CsBi4F13 (space group I-4); r2SCAN; formation energy from the elements -2.67 eV per atom